HSE run on MgCa5 (C2/m) (remark: doubtful: it relaxed to a cell whose proportions differ from the given one's by over 8%) finished: conventional cell volume = 482.3 Å³, number of formula units Z = 2
LDA run on Rb2AsF5 (I4mm) finished: conventional cell volume (Z = 2) = 278.8 Å³
r²SCAN run on Zr4ZnSr23O32 (Cm) finished: unit-cell volume = 2075 Å³, number of atoms in the cell = 120, volume per atom = 17.29 Å³
PET-OMat (a learned potential that was trained on PBE), at its own relaxed structure and not DFT's run on B1 NbC finished: unit-cell volume = 91.44 Å³, number of formula units Z = 4, volume per atom = 11.43 Å³
PBE+D3(BJ) run on Zn2AsBr (R3m) finished: unit cell volume (hexagonal axes, 12 atoms) = 299.2 Å³
rev-vdW-DF2 run on Hf4SnS9Se (P3m1) finished: cell volume V = 336.7 Å³, number of formula units Z = 1
GGA-PBE run on NiSi2 (Fm-3m) finished: unit-cell volume (12 atoms) = 162.0 Å³
r²SCAN+D3(BJ) run on ZrTe2 (R-3m) finished: unit-cell volume (hexagonal axes, Z = 6) = 565.0 Å³
HSEsol run on Ir2Rh (I4/mmm) finished: unit cell volume = 81.29 Å³, number of atoms in the cell = 6
EAM (force field) run on Cu7Pd (Pmm2) finished: unit cell volume (8 atoms) = 99.18 Å³
GGA-PBEsol run on PbS2 (Pnnm) finished: cell volume = 163.9 Å³, number of formula units Z = 2
r²SCAN run on Hf4C3N (C2/m) finished: volume of the conventional unit cell = 196.5 Å³, number of formula units Z = 2